Calculated properties

Within PBEsol, HfNi4Ag [F-43m] is found to have a cell volume V (24 atoms) of 303.9 Å³.

orthorhombic lithium borohydride was studied in r2SCAN, where its cell volume V (Z = 4) equals 206.4 Å³ and its volume per atom equals 8.600 Å³.

Hf$_{3}$WSi$_{2}$ [C2] was studied in AM05, where its volume of the conventional unit cell (Z = 4) equals 407.8 Å³.

Hf$_{4}$S$_{7}$Se [P3m1] was studied in MACE-MPA-0+D3(BJ) (machine-learned potential), where its conventional cell volume equals 262.4 Å³ and its number of formula units Z equals 1.

Si2CGe [R3m] was studied in PBEsol, where its unit cell volume (hexagonal axes) equals 357.3 Å³ and its number of atoms in the cell equals 24.

Nb2Co [I4/mcm] was studied in AM05, where its cell volume equals 181.7 Å³ and its number of formula units Z equals 4.

Ba$_{2}$PbGeO$_{6}$ [P4/mmm] was studied in LDA, where its unit cell volume (Z = 1) equals 138.8 Å³ and its volume per atom equals 13.88 Å³.

Within r2SCAN, GaAlP$_{2}$ [R3m] is found to have a unit cell volume (hexagonal axes) of 489.8 Å³ and a number of formula units Z of 6.

Rb$_{3}$As$_{7}$ [P2$_{1}$] was studied in r2SCAN+rVV10, where its volume of the conventional unit cell (20 atoms) equals 663.6 Å³.

Pt$_{6}$AgSn [P4/mmm] was studied in r2SCAN, where its conventional cell volume (Z = 1) equals 127.7 Å³.

Sr$_{5}$Ta$_{4}$O$_{15}$ [P$\bar{3}$c1] was studied in r2SCAN, where its volume of the conventional unit cell (Z = 2) equals 639.8 Å³.

CsRbCu$_{2}$Hf$_{2}$N$_{4}$ [I$\bar{4}$2m] was studied in PBE, where its conventional cell volume equals 390.5 Å³ and its number of atoms in the cell equals 20.